formula	symmetry	functional	remark	result
ScZrMn4	F-43m	rev-vdW-DF2+SOC	other calculations of this phase find no net moment	net magnetic moment 1.88 μB per formula unit
MoGaAl	Cmcm	r2SCAN	-	magnetic moment 0.00 μB per formula unit
AgCuAl2Te4	I-42m	HSE06+D3	-	net magnetic moment 0.00 μB/formula unit
KZnAs	P63/mmc	r2SCAN	-	total magnetization 0.00 μB per formula unit
BaB2O3F2	P321	PBE	-	magnetic moment per formula unit 0.00 μB
Ta2Fe3Ga	P63/mmc	WC	other calculations of this phase find no net moment	net moment 4.39 μB/formula unit
Mn7Al12	P-1	r2SCAN	-	net moment per formula unit 0.00 μB
Na2VSiO4(CO3)	P21/m	r²SCAN+U	-	total magnetization 1.00 μB per formula unit
Cs2HgNbCl6	C2/m	r²SCAN+rVV10	-	total magnetic moment 1.0 μB/formula unit
HfFe2B2	I4/mmm	mBEEF	-	magnetic moment per formula unit 0.00 μB
Co5Fe	Cmmm	r2SCAN	-	net magnetic moment 11.86 μB/formula unit
EuAg7ZnIn7Te12Se4	P1	r²SCANh	-	total magnetic moment 7.00 μB/formula unit